{"compound": "rhenium trichloride (ReCl3)", "space_group": "R-3m, No. 166", "method": "HSEsol", "remark": "it relaxed far from the starting structure", "unit cell volume (hexagonal axes) [Å³]": 2050, "number of formula units Z": 18}
{"compound": "Mg2(O2)F5", "space_group": "Cmmm", "method": "DFT (r2SCAN)", "unit-cell volume (18 atoms) [Å³]": 197.5}
{"compound": "EuCl2·2H2O", "space_group": "C2/m, No. 12", "method": "r2SCAN+rVV10", "volume of the unit cell (Z = 2) [Å³]": 287.3}
{"compound": "HfMoCSi", "space_group": "R3m, No. 160", "method": "SevenNet-l3i5 (machine-learned potential)", "volume of the unit cell (hexagonal axes, 12 atoms) [Å³]": 172.5}
{"compound": "Mg2BeAsBr3", "space_group": "P-3m1, No. 164", "method": "DFT (r2SCAN)", "cell volume V (14 atoms) [Å³]": 328.3}
{"compound": "AgPt2YO4", "space_group": "I4/mmm, No. 139", "method": "MACE-MPA-0 (machine-learned potential)", "unit cell volume [Å³]": 216.2, "number of formula units Z": 2}
{"compound": "Ti2Ni5Pt", "space_group": "Cmcm, No. 63", "method": "DFT (PBE)", "unit cell volume (Z = 4) [Å³]": 398.7}
{"compound": "HfNiSi", "space_group": "P4/nmm, No. 129", "method": "r2SCAN+rVV10", "cell volume [Å³]": 87.19, "number of atoms in the cell": 6}